## LaMgZn2 (Amm2)
HSEsol results
volume of the unit cell: 185.7 Å³
number of atoms in the cell: 8

## TmMn<sub>6</sub>Fe<sub>6</sub> (Cm)
r²SCAN results
volume of the unit cell: 360.1 Å³
number of formula units Z: 2
volume per atom: 13.85 Å³

## Cd<sub>5</sub>TeSe<sub>4</sub> (I-4m2)
r²SCAN results
volume of the unit cell: 601.0 Å³
number of formula units Z: 2

## Ga<sub>3</sub>NPSb (P3m1)
PET-MAD-S 1.6 (machine-learned potential) results
volume of the unit cell: 117.8 Å³
number of atoms in the cell: 6

## Ca2MgMoO6 (P21/c)
GGA-PBEsol results
volume of the unit cell (Z = 2): 228.0 Å³
volume per atom: 11.40 Å³

## AuAg<sub>3</sub> (I4/mmm)
AM05 results
volume of the unit cell: 133.4 Å³
number of atoms in the cell: 8
volume per atom: 16.67 Å³

## CaPd<sub>2</sub>Sn (P4/mmm)
GGA-PBEsol results
volume of the unit cell (4 atoms): 74.39 Å³

## Zn2Pt2LaEu (P-3m1, No. 164)
GGA-PBEsol results
volume of the unit cell: 126.7 Å³
number of atoms in the cell: 6

## Ta<sub>3</sub>Te<sub>2</sub> (C2/m)
r²SCAN+rVV10 results
volume of the unit cell: 481.8 Å³
number of formula units Z: 4

## VPt<sub>9</sub>Zn<sub>2</sub> (P4/mmm)
r²SCAN results
volume of the unit cell (Z = 1): 176.6 Å³
volume per atom: 14.72 Å³

## CuMgSi<sub>4</sub>O<sub>10</sub> (P4/ncc)
r²SCAN+U results
volume of the unit cell: 753.9 Å³
number of atoms in the cell: 64

## Ti<sub>12</sub>AlIn<sub>3</sub>N<sub>4</sub> (Im-3m)
GGA-PBE results
volume of the unit cell: 585.7 Å³
number of formula units Z: 2